compound  symmetry  system  functional  result
B3 BeS  -  -1% uniaxial strain parallel to [110]  r2SCAN meta-GGA  minimum optical phonon frequency ω_min at the Γ point (imaginary modes negative) 556.5 cm-1; isotropic average of the lattice thermal conductivity tensor at room temperature 152.9 W/mK; isotropic average of the lattice thermal conductivity tensor at room temperature in the absence of isotopic disorder 166.3 W/mK
VZr9O20  #1  -  r2SCAN+U  avg. Bader vol. (Zr) 10.1 Å^3; avg. Bader vol. (V) 7.3 Å^3; avg. Bader vol. (O) 12.5 Å^3